Simulation summary

A B-on-Li substitution (B_Li) in ferroelectric lithium niobate [R3c] was studied in r2SCAN with HSE06 band edges (remark: further charges may be stable), where its zero phonon line (hole capture at charge +1) equals 4.14 eV, its relaxation energy (hole capture at charge +1) equals 0.79 eV, its mean phonon energy (hole capture at charge +1) equals 91 meV, its lower bound on the Huang Rhys factor (hole capture at charge +1) equals 8.7, its classical barrier to nonradiative capture (hole capture at charge +1) equals 3.55 eV and its emission peak if radiative (hole capture at charge +1) equals 3.35 eV. The Ba vacancy (V_Ba) in barium calcium carbonate [P2₁/m] was studied in r2SCAN with HSE06 band edges (remark: further charges may be stable), where its zero phonon line (electron capture at charge -1) equals 4.58 eV, its relaxation energy (electron capture at charge -1) equals 1.30 eV, its mean phonon energy (electron capture at charge -1) equals 89 meV, its classical barrier to nonradiative capture (electron capture at charge -1) equals 2.06 eV, its emission peak if radiative (electron capture at charge -1) equals 3.28 eV and its emission width at 300 K (electron capture at charge -1) equals 0.83 eV. Within r2SCAN with HSE06 band edges, N on O's site in LuBi(BO3)2 [R-3] (remark: further charges may be stable) is found to have a zero phonon line (electron capture at charge 0) of 3.60 eV, a relaxation energy (electron capture at charge 0) of 1.17 eV, a mean phonon energy (electron capture at charge 0) of 69 meV, a lower bound on the Huang Rhys factor (electron capture at charge 0) of 17.0, a classical barrier to nonradiative capture (electron capture at charge 0) of 1.27 eV and an emission peak if radiative (electron capture at charge 0) of 2.44 eV. The Si vacancy (V_Si) in Rb₂Li₂SiO₄ [P1̄] was studied in r2SCAN with HSE06 band edges (remark: further charges may be stable), where its zero phonon line (hole capture at charge -2) equals 3.05 eV, its relaxation energy (hole capture at charge -2) equals 1.08 eV, its mean phonon energy (hole capture at charge -2) equals 45 meV, its classical barrier to nonradiative capture (hole capture at charge -2) equals 0.91 eV, its emission peak if radiative (hole capture at charge -2) equals 1.97 eV and its emission width at 300 K (hole capture at charge -2) equals 0.62 eV.